First-principles data

At the r2SCAN+rVV10 level, tetragonal CaMgP4Si2 (space group I-4) shows an average volume per atom of 20.9 A^3/atom. At the GGA-PBEsol level, rhombohedral CNbPV (space group R3m) shows an average volume per atom of 12.3 A^3/atom. According to PET-OMAD-S (machine-learned potential), rhombohedral GeSi4 (space group R3m) (+1% biaxial strain in the (10-10) plane) has an average volume per atom of 20.8 A^3/atom. At the DFT-LDA level, TaSi2C3 (space group I-4m2) shows an average volume per atom of 11.4 A^3/atom. At the r2SCAN+U level, K2MnF6 (space group P63mc) shows an average volume per atom of 14.3 A^3/atom. According to r²SCAN, tetragonal AgPt (space group P4/mmm) has an average volume per atom of 16.2 A^3/atom. According to r²SCAN, hexagonal Ge2Hf3Rh3Si (space group P-62m) has an average volume per atom of 16.0 A^3/atom. According to r²SCAN, orthorhombic Ge4Lu3Pt4 (space group Immm) has an average volume per atom of 17.9 A^3/atom.